Calculated properties

- FeCsF3 in P-1, #2: r²SCAN+U total magnetic moment 2.0 μB per formula unit
- Ni2PtCoW2 in P4mm, #99: LDA (remark: another spin order may be lower) total magnetic moment 0.78 μB per formula unit
- Zr5Sb3O in P63/mcm: r2SCAN total magnetic moment 0.00 μB per formula unit
- Ba(SCN)Cl in P21/m: HSE06 total magnetic moment 0.00 μB per formula unit
- Sc3SeS2 in P-3m1, #164: r2SCAN total magnetic moment 0.00 μB per formula unit
- BeCa2P2 in Pnma, #62: r²SCAN+rVV10 total magnetic moment 0.00 μB per formula unit
- ZnCa2Si3 in Fmmm, #69: r2SCAN total magnetic moment 0.00 μB per formula unit
- ReSrO3 in Pnma, #62: r2SCAN total magnetic moment 0.00 μB per formula unit